{"formula": "ilmenite-type NiMnO3", "sg": "R-3", "case": "temperature: 300", "xc": "Boltzmann equation in r2SCAN+U", "remark": "without scattering by spins", "mean lattice thermal conductivity in r2SCAN+U at 300 K [W/(m K)]": 24.9, "lattice thermal conductivity in its worst direction at 300 K by the Boltzmann equation in r2SCAN+U [W/(m K)]": 23.06, "ratio of the best direction's lattice thermal conductivity to the worst's at 300 K by the Boltzmann equation in r2SCAN+U": 1.12}
{"formula": "PbCu2O2", "sg": "C2/c", "case": "temperature: 300", "xc": "Boltzmann equation in r2SCAN+U", "mean lattice thermal conductivity in r2SCAN+U at 300 K [W/(m K)]": 3.00, "lattice thermal conductivity in its worst direction at 300 K by the Boltzmann equation in r2SCAN+U [W/(m K)]": 2.62, "ratio of the best direction's lattice thermal conductivity to the worst's at 300 K by the Boltzmann equation in r2SCAN+U": 1.40, "mean width of the phonons, as a share of their frequency, at 300 K by the Boltzmann equation in r2SCAN+U [%]": 2.05, "share of the lattice thermal conductivity that is tunnelling between modes at 300 K by the Boltzmann equation in r2SCAN+U [%]": 5.20}
{"formula": "Mg3WO6", "sg": "R-3", "case": "temperature: 300", "xc": "Boltzmann equation in r2SCAN+U", "mean lattice thermal conductivity in r2SCAN+U at 300 K [W/(m K)]": 3.71, "lattice thermal conductivity in its worst direction at 300 K by the Boltzmann equation in r2SCAN+U [W/(m K)]": 3.43, "ratio of the best direction's lattice thermal conductivity to the worst's at 300 K by the Boltzmann equation in r2SCAN+U": 1.12, "mean width of the phonons, as a share of their frequency, at 300 K by the Boltzmann equation in r2SCAN+U [%]": 3.73, "share of the lattice thermal conductivity that is tunnelling between modes at 300 K by the Boltzmann equation in r2SCAN+U [%]": 21.36}